Calculated properties

Formula; Space group; Method; Result
BeZnSn2As4; I-4, tetragonal; r²SCAN; "cell volume V 379.4 Å³; number of formula units Z 2"
YNbN2; P63/mmc; optB86b-vdW; "cell volume V 96.70 Å³; number of atoms in the cell 8"
In7GaSe8; R3m, rhombohedral; r2SCAN+D3(BJ); "cell volume V (hexagonal axes) 1388 Å³; number of formula units Z 3"
YCu3Sb2; P-3m1, trigonal; GGA-PBEsol; cell volume V (Z = 1) 110.5 Å³
GaAsS4; I-4, tetragonal; PET-OMat-S (machine-learned potential); "cell volume V 308.5 Å³; number of formula units Z 2"
CaSn2Te3; P-3m1, trigonal; GGA-PBEsol; "cell volume V 189.5 Å³; number of atoms in the cell 6"
cubic perovskite RbGeBr3; -; r²SCAN; cell volume V (Z = 1) 165.2 Å³
PrNi2Bi2; P4/nmm, tetragonal; r2SCAN+rVV10; cell volume V (Z = 2) 214.2 Å³
Th3As4; P4/nmm; HSE; "cell volume V 363.2 Å³; number of atoms in the cell 14"
KCuGaBO4; I-4, tetragonal; MS1; cell volume V (16 atoms) 175.7 Å³
ZrTiAg; P4/mmm; GGA-PBEsol; "cell volume V 111.5 Å³; number of atoms in the cell 6"
SrFeRhP2; I-4m2, tetragonal; r²SCAN; cell volume V (Z = 2) 175.4 Å³
Mo4Mn5CrNi2; C2/m, monoclinic; r²SCAN; "cell volume V 291.8 Å³; number of formula units Z 2"
MgZn2Te3; P-3m1, trigonal; MACE-MPA-0 (machine-learned potential); cell volume V (Z = 2) 297.8 Å³
Ba2ZrTiO6; Fm-3m, cubic; HSE; "cell volume V 543.6 Å³; number of formula units Z 4"
Zr6Ta2NbC2N7; R3m, rhombohedral; r²SCAN; "cell volume V (hexagonal axes) 629.6 Å³; number of atoms in the cell 54; volume per atom 11.66 Å³"